lithium orthothioborate in Pnma, orthorhombic, valence-band holes
functional: HSE06 + spin-orbit coupling
highest power factor normalised by the relaxation time at 300 K: 15 ×10¹⁰ W/(m K² s)
highest power factor normalised by the relaxation time at 600 K: 29 ×10¹⁰ W/(m K² s)
highest power factor normalised by the relaxation time at 900 K: 32 ×10¹⁰ W/(m K² s)